Computed values

Formula & Symmetry & Theory & Result \\
\hline
zinc-blende AlP & F-43m & GGA-PBEsol & unit cell volume 163.4 Å³; number of atoms in the cell 8 \\
palladium dioxide & Pnnm & r²SCAN & unit cell volume 62.70 Å³; number of atoms in the cell 6; volume per atom 10.45 Å³ \\
hafnium germanate & P-4m2 & r²SCAN & unit cell volume 62.83 Å³; number of atoms in the cell 6 \\
Pt2S7SeSn2 & Cm & SevenNet-l3i5+D3(BJ) (machine-learned potential) & unit cell volume (24 atoms) 492.4 Å³ \\
Cd3STe3Zn & R3m & GGA-PBEsol & unit cell volume (hexagonal axes) 722.0 Å³; number of formula units Z 3 \\
Mo2PtRh & Cmmm & r²SCAN & unit cell volume (Z = 2) 118.9 Å³; volume per atom 14.86 Å³ \\
Cs2HgCdF6 & Fm-3m & r²SCAN & unit cell volume (40 atoms) 744.0 Å³ \\
I7Tl & P2_1/m & r2SCAN+rVV10 & unit cell volume (Z = 2) 693.3 Å³ \\
CoFeInTi & F-43m & GGA-PBEsol & unit cell volume 212.8 Å³; number of formula units Z 4 \\
H2Na2OTe & Pm & MACE-MPA-0 (machine-learned potential) & unit cell volume (6 atoms) 112.2 Å³ \\
AsGeLa2 & Cmcm & r²SCAN & unit cell volume 461.0 Å³; number of atoms in the cell 16; volume per atom 28.81 Å³ \\
AlGaLa & Amm2 & PET-OMat-S (machine-learned potential) & unit cell volume (Z = 2) 147.9 Å³ \\